| compound | space group | system | functional | remark | calculated energy band gap [eV] | measured |
|---|---|---|---|---|---|---|
| RbMnSbI6 | P312 | - | HSE | - | 3.07 | - |
| ordered Mg0.6Hg0.4Se | I-4m2 | - | HSE | - | 1.41 | - |
| Ba3B2Sn3O12 | P-62m | lattice parameters set to Ba3B2Ti3O12 values | LDA | - | 3.28 | - |
| In3As2Sb | Cmc2_1 | - | r²SCAN | - | 0.00 | - |
| HfVTi3S10 | P3m1 | - | PBEsol+DMFT | - | 0.00 | - |
| TiSiC2 | P-4m2 | under uniaxial strain of +2.4% in the [100] direction | N12-SX | - | 1.73 | - |
| CsNdW2O8 | C2/c | - | HSE | 4f levels left out | 5.15 | - |
| hexagonal Li3Sb | P6_3/mmc | under biaxial strain of +3.6% in the (0001) plane | PBE0@PBE | - | 1.70 | Li3Sb (hexagonal, P63/mmc): band gap = 1.0 eV (n-type photocathode) |
| TiTaCo2Si2 | Amm2 | under biaxial strain of -1.2% in the (010) plane | MS1 | - | 0.00 | - |
| PbCu4(AsO4)3 | P-1 | - | r²SCAN | - | 0.00 | - |
| V2C | P-3m1 | - | LDA | - | 0.00 | VC0.5 (alloy, orthorhombic, Pbcn): band gap = 0 eV (a metal, no gap) |
| LaSnTe | I4/mmm | - | HSE | - | 0.00 | - |
| NbRe2S4Se2 | P3m1 | - | r²SCAN | - | 0.00 | - |
| KrH2 | P42/mnm | - | GW (G₀W₀@r²SCAN) | - | 13.36 | - |
| Ba7I2Br12 | P-6 | - | r²SCAN+rVV10 | - | 4.37 | - |
| diamond-cubic Ge | - | - | HSE | - | 0.80 | - |